DFT results

At the HSE06 level, Sr3CaN2I2 [Cm] shows a volume of the unit cell (16 atoms) of 414.9 Å³ and a volume per atom of 25.93 Å³.
According to MACE-MPA-0 (machine-learned potential), Cs2SnBr4Cl2 [I4/mmm] has a unit cell volume of 686.5 Å³, a number of atoms in the cell of 18 and a volume per atom of 38.14 Å³.
At the SevenNet-0 (machine-learned potential) level, Zn2SeTe [R3m] shows a cell volume V (hexagonal axes) of 318.7 Å³, a number of formula units Z of 3 and a volume per atom of 26.56 Å³.
According to r2SCANh, Ni4TiGeO8 [F-43m] has a volume of the unit cell of 563.4 Å³ and a number of formula units Z of 4.
At the PBEsol level, TaW2Ru9 [P-3m1] shows a conventional cell volume (Z = 1) of 168.6 Å³.
At the r2SCAN+rVV10 level, Li2SrPuCl8 [P2/m] shows a volume of the unit cell (12 atoms) of 316.1 Å³.
According to PBEsol, SnGeC14 [P-4m2] has a unit-cell volume of 121.2 Å³ and a number of formula units Z of 1.
At the PET-OMat-S (machine-learned potential) level, TaV2SiC4 [P3m1] shows a unit cell volume (8 atoms) of 95.66 Å³.